DFT results

Crystal; Symmetry; Method; Result
LaSc3HfGeN3; Cmcm; DFT (r2SCAN); "unit cell volume (36 atoms) 589.7 Å³; volume per atom 16.38 Å³"
BaMgH4; Cmcm; DFT (r2SCAN); unit cell volume (24 atoms) 324.0 Å³
BiRuPb₂O₆; Fm3̄m; DFT-PBEsol; "unit cell volume 583.7 Å³; number of formula units Z 4"
TiHgK₂Se₄; I4̄2m; DFT (r2SCAN); "unit cell volume 444.3 Å³; number of formula units Z 2"
La₂MgGeO₆; R3̄; SevenNet-l3i5 (machine-learned potential); unit cell volume (hexagonal axes, 30 atoms) 362.5 Å³
InNaSb; P1; DFT (LDA); "unit cell volume (6 atoms) 175.5 Å³; volume per atom 29.24 Å³"
UTl₂Cl₆; C2/m; r2SCAN+U; "unit cell volume 568.3 Å³; number of formula units Z 2; volume per atom 31.57 Å³"
Mg4SiGe3P2As6; P1; DFT-PBEsol; unit cell volume (16 atoms) 377.6 Å³